Sc₂CoPd (space group No. 123); r2SCAN; average Bader charge of Sc 1.51 e; average Bader charge of Co -1.47 e; average Bader charge of Pd -1.54 e
V₂PdPt (space group No. 65); r2SCAN; average Bader charge of V 1.04 e; average Bader charge of Pd -0.83 e; average Bader charge of Pt -1.26 e